Simulation summary

[GGA-PBEsol] Pd2Sb2SeTe in P2_1: unit cell volume = 265.6 Å³, number of formula units Z = 2
[r²SCAN] TaNi3Se4 in P-43m: unit cell volume = 168.0 Å³, number of atoms in the cell = 8
[revTPSS] ScAg2Al in Fm-3m: unit cell volume (Z = 4) = 277.9 Å³
[MS2] strontiofluorite (F2Sr): unit cell volume = 195.7 Å³, number of atoms in the cell = 12
[rigid-ion Morse (force field)] GeO8Si2Sn in Cmmm: unit cell volume = 226.9 Å³, number of formula units Z = 2
[MS1] Rh5Al in P4/mmm: unit cell volume = 81.13 Å³, number of atoms in the cell = 6, volume per atom = 13.52 Å³
[MACE-MPA-0 (machine-learned potential)] NbO6SnSr2 in I4/m: unit cell volume = 275.0 Å³, number of atoms in the cell = 20
[SCAN+rVV10] SnTi3 in Pm-3n: unit cell volume (8 atoms) = 140.9 Å³
[LDA] CoITe in C2/m: unit cell volume = 292.0 Å³, number of atoms in the cell = 12
[PET-MAD-S 1.6 (machine-learned potential)] Al2GaInN4 in R3m: unit cell volume (hexagonal axes) = 285.6 Å³, number of atoms in the cell = 24, volume per atom = 11.90 Å³
[rev-vdW-DF2] Cu2SeI in R3m: unit cell volume (hexagonal axes) = 285.0 Å³, number of atoms in the cell = 12
[PET-OMAD-S (machine-learned potential)] chalcopyrite AgInS2 in I-42d: unit cell volume = 382.3 Å³, number of formula units Z = 4
[r²SCAN] Al2SeTe2 in Imm2: unit cell volume = 306.4 Å³, number of atoms in the cell = 10, volume per atom = 30.64 Å³
[r²SCAN] NaMgAgC4 in R3m: unit cell volume (hexagonal axes) = 388.1 Å³, number of formula units Z = 3, volume per atom = 18.48 Å³
[GGA-PBE] Al2LaO6Y in R32: unit cell volume (hexagonal axes, Z = 3) = 324.1 Å³
[r²SCAN] NbCu2 in Immm: unit cell volume (6 atoms) = 82.29 Å³
[GGA-PBEsol] TaRhNiAu in I-4m2: unit cell volume = 115.0 Å³, number of atoms in the cell = 8
[AFQMC] zinc-blende GaP: unit cell volume = 160.7 Å³, number of atoms in the cell = 8
[GGA-PBEsol] Ba2O6PbZr in P4/mmm: unit cell volume = 150.8 Å³, number of atoms in the cell = 10
[r²SCAN] BePbSn2Te4 in P2/m: unit cell volume = 240.2 Å³, number of formula units Z = 1, volume per atom = 30.03 Å³
[GFN1-xTB (tight binding)] CSi5 in Cmc21: unit cell volume (24 atoms) = 465.0 Å³
[r²SCAN] Ag2MnS4Sn in I-4: unit cell volume = 377.4 Å³, number of atoms in the cell = 16, volume per atom = 23.59 Å³
[GGA-PBEsol] Si3GeC2 in P21: unit cell volume = 171.1 Å³, number of formula units Z = 2
[SevenNet-0 (machine-learned potential)] CoGe2Ni in Pmc2_1: unit cell volume = 106.8 Å³, number of formula units Z = 2